Within PBE, Li2TaNbS6 (R-3) is found to have a volume of the unit cell (hexagonal axes) of 575.9 Å³ and a number of formula units Z of 3.

Ge3Sn4C5 (P3m1) was studied in PET-OMat-S (machine-learned potential), where its volume of the unit cell equals 202.9 Å³ and its number of formula units Z equals 1.